Computed values

Q: What does r2SCAN give for Ba₂AgIn₃Sn₄ [P4̄m2]?
A: The 5p orbital population per In atom (occupied states) is 2.2, the band center ε_5p − EF of occupied In states is -3.68 eV, the 5s orbital population per Sn atom (occupied states) is 1.5, the band center ε_5s − EF of occupied Sn states is -7.38 eV, the 5p orbital population per Sn atom (occupied states) is 3.0 and the band center ε_5p − EF of occupied Sn states is -2.73 eV.

Q: What does r2SCAN with HSE06 band edges give for Cu on Pd's site in CuPdSbS3 [P212121]?
A: The unpaired electron count at charge +1 is 0.00, the unpaired electron count at charge 0 is 1 and the unpaired electron count at charge -1 is 0.00.

Q: What does HSE06 give for CsSrCrO₄ [P2₁/m]?
A: The largest unsigned sphere-projected magnetic moment among chromium sites is 0.77 μB.

Q: What does r2SCAN give for MoCrNiRh [Pmmm]?
A: The interband ε2 at 0.5 eV is 52, the interband ε2 at 0.75 eV is 50, the interband ε2 at 1 eV is 46, the interband ε2 at 1.25 eV is 46, the interband ε2 at 1.5 eV is 49 and the interband ε2 at 2 eV is 45.